Q: What does DFT-r2SCAN give for Ti2Ir3Sn2 in R3m, #160?
A: The magnetic Curie temperature is 110 K, the T_ord (mean field) is 133 K, the Curie–Weiss temperature is 124 K and the spin-wave bandwidth is 221 meV.

Task: estimate the DFT-r2SCAN result for ZrVCo4 in F-43m, #216.
Answer: magnetic Curie temperature 572 K, T_ord (mean field) 911 K, Curie–Weiss temperature 693 K and spin-wave bandwidth 568 meV

Q: What does r²SCAN+U give for Sr2V3O8 in C2/m, #12?
A: The magnetic Curie temperature is 39 K, the T_ord (mean field) is 98 K, the Curie–Weiss temperature is 95 K, the spin-wave bandwidth is 96 meV, the spin-wave stiffness is 40 meV Å² and the exchange stiffness parameter is 0.28 pJ/m.

Q: What does DFT-r2SCAN give for MnCoSi2 in P4/mmm, #123?
A: The magnetic Curie temperature is 63 K, the T_ord (mean field) is 116 K, the Curie–Weiss temperature is 116 K and the spin-wave bandwidth is 286 meV.

Task: estimate the r²SCAN+U+rVV10 result for KTl2MnBr6 in P-1.
Answer: magnetic Curie temperature 5.9 K, T_ord (mean field) 13 K, Curie–Weiss temperature 13 K and spin-wave bandwidth 3.1 meV

Q: What does DFT-r2SCAN give for Ti4MnGa3 in Pmm2, #25?
A: The magnetic Curie temperature is 546 K, the T_ord (mean field) is 844 K, the Curie–Weiss temperature is 844 K and the spin-wave bandwidth is 508 meV.